Computed values

With r2SCAN meta-GGA, we obtain for CoIr6V [#123] a unit cell volume of 109.6 Å³, a number of formula units Z of 1 and a volume per atom of 13.70 Å³.

Calculations on CrMoO4 [#12] with r²SCAN+U yield a unit cell volume (Z = 4) of 294.5 Å³.